Simulation summary

Compound, Space group, System, Functional, Isomer shift against InSb (Sb) [mm/s], Quadrupole coupling (Sb) [mm/s], Field gradient Vzz (Sb) [×10²¹ V/m²], Field gradient's asymmetry (Sb)
LaSbS₃, #14, 121Sb nuclear gamma resonance (NGR) spectrum, r2SCAN+rVV10, -3.46, 11.70, -26.7, 0.21
Ba₂Ni₃Fe₈Sb₂O₂₂, #12, 121Sb nuclear gamma resonance (NGR) spectrum, r²SCAN, 7.44, -1.20, 2.73, 0.52
Hf5MnSb2, I4/mcm, 121Sb Mössbauer spectrum, r²SCAN, 2.24, -6.33, 14.4, 0.82
Ba₂BiSb₂, #71, 121Sb nuclear gamma resonance (NGR) spectrum, r2SCAN+rVV10, -0.62, -14.83, 33.8, 0.96
CaLaAu2Sb2, P63/mmc, 121Sb Mössbauer spectrum, r2SCAN+rVV10, 1.32, 7.08, -16.2, 0.00
Na₃Pu₂SbTe₆, #12, 121Sb nuclear gamma resonance (NGR) spectrum, r2SCAN+rVV10, -7.14, 1.73, -3.94, 0.08
Sc₃Bi₂Sb, #71, 121Sb nuclear gamma resonance (NGR) spectrum, r2SCAN+rVV10, 1.35, -0.60, 1.37, 0.03
alpha-MgAgSb, -, 121Sb nuclear gamma resonance (NGR) spectrum, r²SCAN, 0.66, -2.99, 6.81, 0.20
LaSb, #123, 121Sb nuclear gamma resonance (NGR) spectrum, r2SCAN+rVV10, 0.32, -11.81, 26.9, 0.00
Hf2GeSb, P63/mmc, 121Sb Mössbauer spectrum, r²SCAN, 1.72, 1.10, -2.51, 0.00